r²SCAN run on SrCaPd₄Sn₂ (space group P-6m2, No. 187) finished: wavelength (dip in reflectance) = 440 nm, reflectance (dip in reflectance) = 31 %
r²SCAN run on Ti₂RuZn (space group P4/mmm, No. 123) finished: wavelength (dip in reflectance) = 430 nm, reflectance (dip in reflectance) = 48 %
r2SCAN+rVV10 run on Cu₂SbTe₂ (space group P6₃/mmc, No. 194) finished: wavelength (dip in reflectance) = 570 nm, reflectance (dip in reflectance) = 64 %
r²SCAN run on BaNiIrZn (space group R3m, No. 160) finished: wavelength (dip in reflectance) = 470 nm, reflectance (dip in reflectance) = 45 %
r²SCAN run on MgCoAl3 (space group Pnma) finished: wavelength (dip in reflectance) = 530 nm, reflectance (dip in reflectance) = 57 %
r²SCAN run on MoNiRh (space group Imm2, No. 44) finished: wavelength (dip in reflectance) = 580 nm, reflectance (dip in reflectance) = 63 %
r2SCAN+rVV10 run on Y₅BiSe₄ (space group C2/m, No. 12) finished: wavelength (dip in reflectance) = 540 nm, reflectance (dip in reflectance) = 19 %
r²SCAN run on La₂MgZn₅ (space group Cmcm, No. 63) finished: wavelength (dip in reflectance) = 650 nm, reflectance (dip in reflectance) = 56 %